First-principles data

formula	space group	case	method	wire-grid extinction ratio at 193 nm [dB]	wire-grid transmittance at 193 nm [%]
Mg3V2O8 (magnesium vanadium oxide)	#64	gap: G0W0, wavelength: 193, period: 100, width: 30, height: 150	Meep, on r2SCAN with the gap of G0W0 from r2SCAN	29.9	19
ordered ScSb0.5P0.5	#194	-	Meep, on r2SCAN+rVV10	21.4	29
intermetallic LaCu2In2	#129	-	Meep, on r2SCAN+rVV10	13.1	28
intermetallic Mg3Rh3Sn	#166	-	Meep, on r2SCAN	14.2	25
YAG (Y3Al5O12)	Ia-3d	-	Meep, on r2SCAN with the gap of HSE06	0.0	96
Sc2Hf2C3Cl2	#164	gap: HSE06, wavelength: 193, period: 100, width: 30, height: 150	Meep, on r2SCAN	34.6	27